Compound, Symmetry, Theory, Remark, Current spin polarization along the optimal direction [%], max. AM spin splitting [eV], Average AM spin splitting [eV]
GaV2O4, "I4_1/amd, tetragonal", r2SCAN+U, -, 76, 0.87, 0.096
pyrochlore Ca2Ru2O7, -, r2SCAN meta-GGA, not an altermagnet, 0.00, 0.00, 0.000
Ni7(TeO3)6Cl2, "R-3, rhombohedral", r2SCAN+U, -, 0.00, 0.00, 0.000